First-principles data

compound & space group & theory & result \\
\hline
ZrMn$_2$Ni$_9$ & P4/mmm & r²SCAN & magnetic moment on the zirconium atom -0.10 μB; magnetic moment on the manganese atom 3.62 μB \\
Co$_3$Ni & Imm2 & r²SCAN & magnetic moment on the nickel atom 0.81 μB \\
Pa$_4$PuO$_{10}$ & R$\bar{3}$m & r²SCAN & magnetic moment on the plutonium atom 4.43 μB \\
NiPdAu & P4/nmm & r²SCAN & magnetic moment on the nickel atom 0.90 μB; magnetic moment on the palladium atom 0.17 μB \\